{"formula": "cubic TiPdZn2", "sg": "F-43m, no. 216", "xc": "r2SCAN", "Pd–Zn nearest-neighbor distance [Å]": 2.66, "Ti–Pd nearest-neighbor distance [Å]": 2.66, "Ti–Zn nearest-neighbor distance [Å]": 2.66}